DFT results

Calculations on Li(Sr) in SrLi2GeS4 in I-42m, #121 (in the growth that favours it most) with r2SCAN with HSE06 band edges yield an E_form at the VBM (q = +1) of 1.24 eV, an E_form at the VBM (q = 0) of 1.51 eV and an E_form at the VBM (q = -1) of 1.98 eV.

Calculations on O(i) in Bi6ZnO15P2 in C2, #5 (in the growth that favours it most) with r2SCAN with HSE06 band edges yield an E_form at the VBM (q = +1) of 1.62 eV, an E_form at the VBM (q = 0) of 2.64 eV and an E_form at the VBM (q = -2) of 5.49 eV.

With r2SCAN with HSE06 band edges, we obtain for Cl(O) in Ti4Ag2O9 in C2/m, #12 (site 4i at 0.48 0 0.14, in equilibrium with the phases into which the crystal would decompose) an E_form at the VBM (q = +1) of 0.25 eV and an E_form at the VBM (q = 0) of 2.61 eV.

With r2SCAN with HSE06 band edges, we obtain for interstitial N in BaZrN2 in P4/nmm (in the growth that favours it most) (remark: further charges may be stable) an E_form at the VBM (q = 0) of 2.55 eV, an E_form at the VBM (q = -1) of 3.84 eV and an E_form at the VBM (q = -2) of 6.71 eV.